According to r2SCAN+rVV10, Lu(OH)2Br in P21/m has a shortest O–H distance of 0.97 angstrom, a shortest Lu–O distance of 2.27 angstrom and a shortest H–Br distance of 2.62 angstrom. According to r2SCAN+rVV10, RbMgAuSe2 in Cmme has a K0 of 25 GPa. At the r2SCAN, harmonic level, perovskite calcium ruthenium trioxide shows a highest phonon frequency calculated with r2SCAN of 616 cm^-1, a r2SCAN frequency of the softest cell-doubling mode (imaginary shown as negative) of 73 cm^-1, an ω_upper/ω_lower of the lowest phonon gap (r2SCAN, 1 if none) of 1 and a CV per unit volume at 298 K (r²SCAN, harmonic) of 2.92 MJ/(m³·K). At the r2SCAN with spin–orbit coupling level, BiPdSbO6 in P312 (remark: The undoped crystal's own electrons and holes change the coefficient by 10 μV/K or more up to 10¹⁹ per cm³ at 900 K, and the second set's often at heavier doping and lower temperature too. Those values hang on the gap, and on giving electrons and holes the same relaxation time. r2SCAN usually makes a gap too narrow. HSE06 gives these bands a gap of 1.62 eV) shows an undoped Seebeck coefficient α at 600 K (scattering rate ∝ DOS) of -780 μV/K and an undoped Seebeck coefficient α at 900 K (scattering rate ∝ DOS) of -523 μV/K. According to DFT (r2SCAN), W3RhB3 in Cmcm has a real part of the dielectric constant at a wavelength of 633 nm of 0.87 and an imaginary part of the dielectric function at 633 nm of 29. At the DFT (r2SCAN) level, Ti6FeAs2 in P-62m shows an elastic constant C11 of 257 GPa, an elastic constant C12 of 108 GPa, an elastic constant C13 of 95.2 GPa, an elastic constant C33 of 183 GPa and an elastic constant C44 of 98.7 GPa. According to r2SCAN+rVV10, C25H20N2O8 in P1 has a shortest C–H distance of 1.08 angstrom, a shortest C–O distance of 1.21 angstrom, a shortest O–N distance of 1.22 angstrom and a NN C–C separation of 1.38 angstrom. At the DFT (r2SCAN) level, CuPtPS2 in Cmc21 (T = 600 K) shows a κ-weighted median phonon group velocity for transport along the most conductive direction of 2.4 km s⁻¹ and a median relaxation time τ of the heat carriers in the direction of maximum thermal conductivity of 18 ps. According to DFT (r2SCAN), ScV6Sn6 in P6/mmm has a K0 of 128 GPa. According to hybrid DFT (HSE06), Mg4Se3S in R3m has a theoretical bandgap of 3.7 eV. At the DFT (r2SCAN) level, Ta2V2AuC3 in P63/mmc shows a mean Bader effective charge QB of Ta of 1.95 e, a mean Bader effective charge QB of V of 1.37 e, a mean Bader effective charge QB of Au of -0.88 e and a mean Bader effective charge QB of C of -1.92 e. At the DFT (r2SCAN) level, Hf3Co7Ni2 in R-3m shows a NN Co–Co separation of 2.35 angstrom, a shortest Co–Ni distance of 2.42 angstrom, a shortest Hf–Co distance of 2.72 angstrom and a shortest Hf–Ni distance of 2.72 angstrom. At the r2SCAN+rVV10 level, TlH2SCl in Pmma shows a zz component of the S electric-field-gradient tensor in its principal axis system of -19.0 ×10²¹ V/m², an EFG asymmetry (S) of 0.70, an unsigned quadrupole coupling constant (QCC) of S of 31.8 MHz, a highest-frequency S NQR line of 17.2 MHz, a zz component of the Cl electric-field-gradient tensor in its principal axis system of -1.68 ×10²¹ V/m² and an EFG asymmetry (Cl) of 0.46. At the r2SCAN+rVV10 level, SbSe2 in Cm shows an energy separation ΔE to the next valence band of 0.47 eV. According to DFT (r2SCAN), ZrCoAl in P-62m has a V/N of 16 Å³/atom. According to DFT (r2SCAN), SrAu3Al2 in Cmcm has an unsigned quadrupole coupling constant (QCC) of Al of 3.84 MHz and a highest-frequency Al NQR line of 1.06 MHz. At the DFT (r2SCAN) level, NaCaBiMoO6 in P21 shows a depth of the electron polaron state below the conduction band minimum of 2.20 eV, a stabilization energy due to electron self-trapping of 1.06 eV and an energy gain from electron self-localization on a metal or metalloid atom of 1.06 eV. According to DFT (r2SCAN), MoFe2P12 in Pbcn has an elastic constant C44 of 115 GPa, an elastic constant C55 of 129 GPa and an elastic constant C66 of 133 GPa. According to hybrid DFT (HSE06), Ca replacing Ba (CaBa) (site 2 of 2) in Ba3ScNb2O9 in P-3m1 (site fraction 1/6) has a substitution energy E_sub of 0.7 eV. According to DFT (r2SCAN), barium bismuthate in C2/m has a D(EF) with spin-orbit interaction of 0.14 per eV per atom. According to hybrid DFT (HSE06), 1T-LiTiS2 in P-3m1 has a theoretical smallest direct gap of 1.49 eV. At the DFT (r2SCAN) level, TaMnNiPt in Pmmm shows a zz component of the Ta electric-field-gradient tensor in its principal axis system of -3.96 ×10²¹ V/m², an unsigned quadrupole coupling constant (QCC) of Ta of 303 MHz, a highest-frequency Ta NQR line of 64.0 MHz, a zz component of the Mn electric-field-gradient tensor in its principal axis system of -2.01 ×10²¹ V/m² and an EFG asymmetry (Mn) of 0.91. At the DFT (r2SCAN) level, NbV2Co9 in P4/mmm shows a zz component of the Nb electric-field-gradient tensor in its principal axis system of -0.05 ×10²¹ V/m², an EFG asymmetry (Nb) of 0.00, an unsigned quadrupole coupling constant (QCC) of Nb of 0.410 MHz, a highest-frequency Nb NQR line of 0.068 MHz, a zz component of the V electric-field-gradient tensor in its principal axis system of 0.20 ×10²¹ V/m² and an EFG asymmetry (V) of 0.00. At the r2SCAN+rVV10 shifted to the HSE06 gap level, KNaTeCl6 in P312 shows a n⊥c (λ = 589 nm) of 2.01 and a refractive index for 589 nm light polarised parallel to the c-axis of 1.99. According to DFT (r2SCAN), Ba(ClO3)2·H2O in C2/c has a max. phonon frequency of 3731 cm^-1, a maximum ωLO(Γ) of 3731 cm^-1, a phonon band center of 603 cm^-1, a Debye temp. (from avg. phonon frequency) of 1156 K, a largest phonon band gap of 2013 cm^-1 and a ZPVE of 112.1 meV/atom. At the r2SCAN+rVV10 level, CsRb2CuCl5 in Ibam shows an energy above the hull (EAH) of 11 meV/atom, a cohesive energy of 3.29 eV atom⁻¹ and a density of 3.31 g/cm3. According to r2SCAN+rVV10 shifted to the HSE06 gap, C13H12AgN3S2 in P-1 has a refractive index at 589 nm in a direction 36° from the b axis of 1.83, a n (λ = 589 nm, E at 46° to c) of 1.94 and a RI at 589 nm (vibration direction 30° from a) of 1.98. At the HSE06 with spin–orbit coupling level, n-type carriers in CdAlSbTe in R3m shows a maximum PF/τ at 300 K of 11 ×10¹⁰ W/(m K² s), a maximum PF/τ at 600 K of 42 ×10¹⁰ W/(m K² s) and a maximum PF/τ at 900 K of 90 ×10¹⁰ W/(m K² s). According to r2SCAN+U+rVV10, CuOsBr6 in C2/m has a zz component of the Cu electric-field-gradient tensor in its principal axis system of -8.23 ×10²¹ V/m², an EFG asymmetry (Cu) of 0.13, an unsigned quadrupole coupling constant (QCC) of Cu of 43.8 MHz and a highest-frequency Cu NQR line of 21.9 MHz. At the r2SCAN+rVV10 level, TlSbP2S6 in P21 shows a zz component of the Tl electric-field-gradient tensor in its principal axis system of -2.82 ×10²¹ V/m², an EFG asymmetry (Tl) of 0.72, a zz component of the Sb electric-field-gradient tensor in its principal axis system of -14.3 ×10²¹ V/m², an EFG asymmetry (Sb) of 0.16, an unsigned quadrupole coupling constant (QCC) of Sb of 187 MHz and a highest-frequency Sb NQR line of 55.9 MHz. According to r2SCAN+rVV10, Ba3(SH)4S in P-3m1 has an effective mass of electrons in the (001) plane of 0.70 m_0 and a me* along c of 2.9 m_0. According to DFT (r2SCAN), Ir5Zn in P4/mmm has an interband contribution to ε2 at 0.5 eV of 153, an interband contribution to ε2 at 0.75 eV of 106, an interband contribution to ε2 at 1 eV of 63, an interband contribution to ε2 at 1.25 eV of 43, an interband contribution to ε2 at 1.5 eV of 36 and an interband contribution to ε2 at 2 eV of 33.